Computed values

When Mg2(AsO4)F (Cc) is calculated with DFT-r2SCAN, the cell volume V (64 atoms) is 745.6 Å³. We ran DFT-PBEsol on Ca2CoPO6 (Fm-3m) and found that its cell volume V (40 atoms) is 392.8 Å³. We ran DFT-r2SCAN on the Sr-Pt-In compound SrPt2In4 (Pnma) and found that its cell volume V (Z = 4) is 625.5 Å³. When ordered InP0.4As0.2Sb0.4 (I-4m2) is calculated with DFT-r2SCAN, the unit cell volume is 597.3 Å³ and the number of atoms in the cell is 20. We ran rev-vdW-DF2 on PbGeCTe (R3m) and found that its conventional cell volume (hexagonal axes) is 260.0 Å³ and its number of atoms in the cell is 12. We ran PET-MAD-S 1.6 (machine-learned potential) on Ga3AlN3As (Pm) and found that its conventional cell volume is 107.4 Å³, its number of atoms in the cell is 8 and its volume per atom is 13.42 Å³. We ran DFT-r2SCAN on calcium ruthenium oxide (Ca3RuO5) (P212121) and found that its volume of the unit cell (Z = 4) is 489.2 Å³ and its volume per atom is 13.59 Å³. When D-type erbium disilicate is calculated with r²SCAN+rVV10, the unit-cell volume (22 atoms) is 274.6 Å³. We ran DFT-PBEsol on strontium thiogallate (Cccm) and found that its conventional cell volume (28 atoms) is 649.6 Å³. We ran DFT-r2SCAN on the Au-Al compound Au2Al (Fmmm) and found that its unit cell volume (Z = 4) is 198.6 Å³. When Bi2Sb4Te9 (Cm) is calculated with r²SCAN+D3(BJ), the conventional cell volume is 1005 Å³, the number of formula units Z is 2 and the volume per atom is 33.51 Å³. We ran PBE+D3(BJ) on ReSSe (R3m) and found that its unit-cell volume (hexagonal axes) is 161.0 Å³ and its number of atoms in the cell is 9. We ran DFT-r2SCAN on Co2Ge (Pnma) (remark: doubtful) and found that its cell volume (12 atoms) is 136.8 Å³. We ran PET-MAD-S 1.6 (machine-learned potential) on BaInO6I (P312) and found that its unit cell volume is 146.1 Å³ and its number of atoms in the cell is 9. When cobalt titanium tungsten sulfide (CoTiW2S6) (P-62m) is calculated with r²SCAN+rVV10, the unit cell volume (Z = 1) is 171.8 Å³. When alpha-nitrogen dioxide is calculated with rev-vdW-DF2, the conventional cell volume (36 atoms) is 462.5 Å³. We ran DFT-r2SCAN on lanthanum gold aluminum germanide (La2Au3Al4Ge) (P4mm) and found that its unit cell volume (10 atoms) is 207.7 Å³. We ran r²SCAN+U on Sr2NiWO6 (I4/m) and found that its unit-cell volume (Z = 2) is 245.8 Å³. We ran DFT-r2SCAN on scandium palladium silicide (ScPdSi) (P-62m) and found that its unit cell volume is 147.2 Å³ and its number of atoms in the cell is 9. We ran r²SCAN+rVV10 on Ca3La8N9H2 (C2/m) and found that its volume of the unit cell (44 atoms) is 787.2 Å³. We ran SevenNet-l3i5 (machine-learned potential) on V7CrC4O4 (Cm) and found that its unit-cell volume (Z = 2) is 317.9 Å³. When Ga4NAs3 (Pmm2) is calculated with GFN1-xTB (tight binding), the volume of the unit cell is 165.6 Å³ and the number of atoms in the cell is 8. When beta-TiCu4 is calculated with DFT-r2SCAN, the unit-cell volume is 246.6 Å³ and the number of formula units Z is 4. We ran TM on InAsSSe3 (P1) and found that its unit cell volume (Z = 1) is 164.5 Å³ and its volume per atom is 27.42 Å³.